Computed values

Al$_{3}$NPAs (P3m1, trigonal) by PBEsol -> unit cell volume (Z = 1) 105.4 Å³
MnGeN2 (P63/mmc) by rMS-RPBEl -> volume of the conventional unit cell 86.76 Å³, number of formula units Z 2
TaP (P$\bar{6}$m2, hexagonal) by optB88-vdW -> cell volume V (2 atoms) 32.14 Å³
BiMnAsO (P4/nmm, tetragonal) by r2SCAN+rVV10 -> unit cell volume 143.5 Å³, number of atoms in the cell 8
AlInScN$_{3}$ (P3m1, trigonal) by MACE-MPA-0 (machine-learned potential) -> unit cell volume (Z = 1) 65.93 Å³
Ni$_{2}$GeSi (Pmn2$_{1}$, orthorhombic) by PBEsol -> unit-cell volume 99.73 Å³, number of formula units Z 2
C$_{4}$H$_{15}$B$_{11}$Br$_{6}$Pb (P$\bar{1}$, triclinic) by HSE06+D3 -> cell volume 1037 Å³, number of formula units Z 2
TaNbSi2P2 (Pm) by HISS (remark: doubtful: the cell's symmetry or starting geometry may have kept it from a lower structure) -> unit cell volume 195.0 Å³, number of formula units Z 2, volume per atom 16.25 Å³
Zn$_{4}$HgSe$_{2}$S$_{2}$Te (Pm, monoclinic) by Stillinger-Weber (force field) -> cell volume 472.3 Å³, number of formula units Z 2
AlBeAsTe (P6$_{3}$mc, hexagonal) by r2SCAN -> conventional cell volume 182.7 Å³, number of formula units Z 2
LuCoB$_{2}$O$_{6}$ (R$\bar{3}$, rhombohedral) by r2SCAN -> cell volume (hexagonal axes, 30 atoms) 283.5 Å³
CoTiH$_{4}$ (P4/mmm, tetragonal) by r2SCAN -> unit cell volume 36.78 Å³, number of atoms in the cell 6
CdAg$_{2}$Au (P$\bar{3}$m1, trigonal) by PBEsol+D3(BJ) -> unit-cell volume (Z = 1) 66.83 Å³, volume per atom 16.71 Å³
ScKSe2 (R3m) by PET-OMAD-S (machine-learned potential) -> volume of the conventional unit cell (hexagonal axes, Z = 3) 333.2 Å³
ZrSiO$_{4}$ (I4$_{1}$/amd, tetragonal) by r2SCAN -> volume of the unit cell (24 atoms) 263.0 Å³, volume per atom 10.96 Å³
NbSrNO$_{2}$ (Ima2, orthorhombic) by mBEEF -> unit cell volume (20 atoms) 273.2 Å³